Simulation summary

r2SCAN predicts that Mn$_{2}$OsC$_{6}$As$_{6}$ [P-31m, #162] has a lowest optical phonon at the zone centre (negative if imaginary) of 28.35 cm⁻¹.